Calculated properties

Crystal & Space group & Method & Remark & Result \\
\hline
MnNiSb2 & P-3m1, No. 164 & HSE06 & not the ground state & unit cell volume 81.36 Å³; number of formula units Z 1 \\
KMn5O10 & I4/m & r2SCAN+U & - & unit cell volume (128 atoms) 1400 Å³; volume per atom 10.94 Å³ \\
AlAu2InSe4 & I222, No. 23 & r2SCAN+rVV10 & - & unit cell volume 403.5 Å³; number of formula units Z 2 \\
B1 CsI & - & r²SCAN & - & unit cell volume 474.3 Å³; number of formula units Z 4; volume per atom 59.28 Å³ \\
Cu4Mn3O8V & C2/m, No. 12 & PBE+U & - & unit cell volume 351.0 Å³; number of formula units Z 2 \\
OTi3 & R-3c, No. 167 & MACE-MPA-0 (machine-learned potential) & - & unit cell volume (hexagonal axes) 326.1 Å³; number of formula units Z 6 \\
Hg3Zr & Pm-3m, No. 221 & PET-MAD-S 1.6 (machine-learned potential) & - & unit cell volume 86.32 Å³; number of atoms in the cell 4 \\
NbSi4TiV2 & Pmm2, No. 25 & PET-MAD-S 1.6 (machine-learned potential) & - & unit cell volume (8 atoms) 113.7 Å³ \\
chalcopyrite CdGeAs2 & I-42d & vdW-DF-cx & - & unit cell volume (16 atoms) 402.1 Å³; volume per atom 25.13 Å³ \\
Fe2MnNi9 & P-3m1, No. 164 & PET-OMat-S (machine-learned potential) & - & unit cell volume 133.3 Å³; number of atoms in the cell 12 \\
AlOs3Ti2 & P-3m1, No. 164 & r²SCAN & - & unit cell volume (6 atoms) 85.44 Å³; volume per atom 14.24 Å³ \\
BK3P2 & C2/c, No. 15 & r²SCAN & - & unit cell volume (Z = 4) 695.5 Å³ \\